Simulation summary

Compound, Space group, Theory, Remark, Result, expt.
In₂SnTe₄, I4̄, r2SCAN+rVV10, -, energy above hull 94 meV/atom; cohesive energy 2.97 eV/atom; density 5.77 g/cm³; formation energy with spin-orbit coupling -0.281 eV/atom, -
YSiF₇, P2₁, r2SCAN meta-GGA, -, energy above hull 10 meV/atom; cohesive energy 5.55 eV/atom; density 3.74 g/cm³, -
C₁₈H₃₀O₂₄Zn₃, C2, r2SCAN+rVV10, -, energy above hull 89 meV/atom; cohesive energy 4.64 eV/atom; density 2.09 g/cm³, -
Cs3CaHg2Br9, P-3m1, r2SCAN+rVV10, -, energy above hull 20 meV/atom; cohesive energy 2.81 eV/atom; density 4.95 g/cm³; formation energy with spin-orbit coupling -1.516 eV/atom, -
Fr₂TlCoF₆, Immm, r2SCAN+U, -, energy above hull 17 meV/atom; density 6.91 g/cm³; formation energy with spin-orbit coupling -2.484 eV/atom, -
CuMg₃O₄, Cmmm, r2SCAN meta-GGA, -, energy above hull 64 meV/atom; cohesive energy 4.91 eV/atom; density 4.44 g/cm³, -
chloropyromorphite (Pb₅(PO₄)₃Cl), -, r2SCAN meta-GGA, -, energy above hull 0.0 meV/atom; cohesive energy 4.88 eV/atom; density 7.06 g/cm³; formation energy with spin-orbit coupling -1.959 eV/atom, "density 7 g/cm³ (pyromorphite, specific gravity)"
K₂BaSrCl₆, P2₁/c, r2SCAN+rVV10, -, energy above hull 68 meV/atom; cohesive energy 4.03 eV/atom; density 2.63 g/cm³, -
GaTe, R3̄m, r2SCAN+rVV10, -, energy above hull 6 meV/atom; cohesive energy 3.18 eV/atom; density 5.39 g/cm³; formation energy with spin-orbit coupling -0.403 eV/atom, "GaTe (C2/m): formation enthalpy -78.8 kJ/mol (298 K, calorimetry); GaTe (monoclinic, C2/m): density 5.44 g/cm³"
KPb₂CuF₈, P1̄, r2SCAN meta-GGA, -, energy above hull 98 meV/atom; cohesive energy 3.77 eV/atom; density 5.53 g/cm³; formation energy with spin-orbit coupling -2.260 eV/atom, -
Cs2MgSnBr6, Fm-3m, r2SCAN+rVV10, -, energy above hull 23 meV/atom; cohesive energy 3.18 eV/atom; density 4.28 g/cm³; formation energy with spin-orbit coupling -1.604 eV/atom, -
Pu2OSeBr2, Pmc21, r2SCAN+rVV10, -, energy above hull 74 meV/atom; cohesive energy 5.01 eV/atom; density 7.72 g/cm³, -
Ca₂LaFe₃O₈, Pmc2₁, r2SCAN+U, -, energy above hull 0.0 meV/atom; density 4.94 g/cm³, -
GdCuO₂, P6₃/mmc, r2SCAN meta-GGA, -, energy above hull 21 meV/atom; cohesive energy 5.90 eV/atom; density 6.56 g/cm³, -
Cs₂Se₄S, P1̄, r2SCAN+rVV10, -, energy above hull 30 meV/atom; cohesive energy 2.93 eV/atom; density 4.32 g/cm³, -
CoSb2Se4, C2/m, r2SCAN+rVV10, -, energy above hull 59 meV/atom; cohesive energy 3.31 eV/atom; density 5.85 g/cm³; formation energy with spin-orbit coupling -0.248 eV/atom, -
Li₄SeS, P4/mmm, r2SCAN meta-GGA, -, energy above hull 7 meV/atom; cohesive energy 3.43 eV/atom; density 2.32 g/cm³, -
RaHfS₃, Pm3̄m, r2SCAN+rVV10, -, energy above hull 0.0 meV/atom; cohesive energy 5.65 eV/atom; density 6.64 g/cm³; formation energy with spin-orbit coupling -2.127 eV/atom, -
C₂H₆Te₂, C2/c, r2SCAN+rVV10, -, energy above hull 137 meV/atom; cohesive energy 3.50 eV/atom; density 3.42 g/cm³; formation energy with spin-orbit coupling -0.054 eV/atom, -
Tl₂SnF₄, P2₁/m, r2SCAN meta-GGA, -, energy above hull 43 meV/atom; cohesive energy 3.66 eV/atom; density 7.03 g/cm³; formation energy with spin-orbit coupling -2.037 eV/atom, -
InW₄Se₈, F4̄3m, r2SCAN meta-GGA, -, energy above hull 100 meV/atom; cohesive energy 4.69 eV/atom; density 8.83 g/cm³; formation energy with spin-orbit coupling -0.484 eV/atom, -
LiAgHg₂Br₆, R3̄, r2SCAN+rVV10, -, energy above hull 30 meV/atom; cohesive energy 2.25 eV/atom; density 6.03 g/cm³; formation energy with spin-orbit coupling -0.726 eV/atom, -
Cs2HgCoCl6, Fm-3m, r2SCAN+U+rVV10, -, energy above hull 19 meV/atom; density 4.57 g/cm³; formation energy with spin-orbit coupling -1.502 eV/atom, -
Al₁₀Ge₂O₁₉, Cmc2₁, r2SCAN meta-GGA, -, energy above hull 67 meV/atom; cohesive energy 6.11 eV/atom; density 3.44 g/cm³, -
RbBiZn₂Br₈, R3̄, r2SCAN+rVV10, -, energy above hull 33 meV/atom; cohesive energy 2.65 eV/atom; density 4.66 g/cm³; formation energy with spin-orbit coupling -1.063 eV/atom, -
Ca₄AsSe₂I, P2/m, r2SCAN+rVV10, -, energy above hull 65 meV/atom; cohesive energy 4.28 eV/atom; density 3.90 g/cm³; formation energy with spin-orbit coupling -1.925 eV/atom, -
Cs₅TaS₄Br₂, Amm2, r2SCAN+rVV10, -, energy above hull 76 meV/atom; cohesive energy 3.94 eV/atom; density 3.81 g/cm³; formation energy with spin-orbit coupling -1.642 eV/atom, -
TlSrCdBr₅, C2/c, r2SCAN+rVV10, -, energy above hull 91 meV/atom; cohesive energy 3.09 eV/atom; density 4.57 g/cm³; formation energy with spin-orbit coupling -1.439 eV/atom, -
ZnMnF₆, P3̄1c, r2SCAN+U, -, energy above hull 8 meV/atom; density 4.27 g/cm³, -
K₂LaSmS₄, P2/m, r2SCAN+rVV10, 4f levels left out, energy above hull 4 meV/atom; density 3.72 g/cm³, -
ZnTlSb, Pnma, r2SCAN+rVV10, -, energy above hull 0.0 meV/atom; cohesive energy 2.34 eV/atom; density 8.56 g/cm³; formation energy with spin-orbit coupling -0.037 eV/atom, -
Cu₂FeF₉, P3̄m1, r2SCAN+U, -, energy above hull 32 meV/atom; density 3.67 g/cm³, -